Calculated properties

According to LAK, HfLiScSe4 (Imma) (remark: doubtful: it includes the strain energy of another functional's geometry) has an E_form of -1.64 eV per atom.
According to HSE06, a Ge-on-Ga substitution in GaZnNO (Pca21) (1/8 substitution) (remark: doubtful: it includes the strain energy of another functional's geometry) has a substitution energy of 1.87 eV.